Calculated properties

1. CoAg (P4/nmm): MACE-MPA-0 (machine-learned potential) ΔHf 0.22 eV/atom
2. Co2P2O7 (C2/c): r²SCAN+U ΔHf -2.12 eV/atom
3. Cu4SrSbP2 (P4/mmm, no. 123): r²SCAN ΔHf -0.39 eV/atom
4. CoF2 (P42/mnm): rVV10 ΔHf -1.91 eV/atom; vs expt.: formation enthalpy = -692.9 kJ/mol (298 K)
5. MgNi2Zn2 (P4/mbm): r²SCAN ΔHf -0.18 eV/atom
6. PbSnSeTe (P4/nmm, no. 129): r²SCAN+rVV10 (remark: doubtful: it includes the strain energy of another functional's geometry) ΔHf -0.47 eV/atom
7. GaSrBa2O (P4/mmm, no. 123): r²SCAN+rVV10 ΔHf -1.35 eV/atom
8. Cs3TbF6 (Fm-3m): r²SCAN+rVV10 ΔHf -3.56 eV/atom
9. V2Mg3O8 (Cmce, no. 64): r²SCAN ΔHf -2.84 eV/atom
10. MgFe2Cr3O8 (Cm): r²SCAN+U ΔHf -2.25 eV/atom
11. Ti2Ge (Pnma): r²SCAN ΔHf -0.60 eV/atom
12. Al3MnSb3Se (R3m, no. 160): HSE06 ΔHf -0.46 eV/atom
13. VCr14Mn (Cmmm): r²SCAN ΔHf -0.01 eV/atom
14. PdY4Ge8 (Pmm2, no. 25): r²SCAN ΔHf -0.69 eV/atom
15. Sn2Li3Cl7 (Cmc21, no. 36): r²SCAN ΔHf -1.57 eV/atom
16. In4AlN5 (I-4m2): r²SCAN ΔHf -0.35 eV/atom
17. Nb10PbSi (C2/m): BEEF-vdW (remark: doubtful: it includes the strain energy of another functional's geometry) ΔHf 0.00 eV/atom
18. Hg2IBr3 (Pmm2): r²SCAN+rVV10 ΔHf -0.45 eV/atom
19. Eu2Zn2SiGe (P-6m2), 1 + 1 superlattice: r²SCAN ΔHf -0.64 eV/atom
20. LaAuO2 (P63/mmc, no. 194): PBEsol ΔHf -1.74 eV/atom
21. CoFeTa2Zr2 (P4212, no. 90): PET-OMat-S (machine-learned potential) ΔHf -0.14 eV/atom
22. PuSr2RbBr8 (P2/m, no. 10): r²SCAN+rVV10 ΔHf -2.13 eV/atom
23. Cu4YBa2O8 (Y124): r²SCAN ΔHf -1.90 eV/atom
24. In3P2As (P-3m1, no. 164): PET-MAD-S 1.6 (machine-learned potential) ΔHf -0.11 eV/atom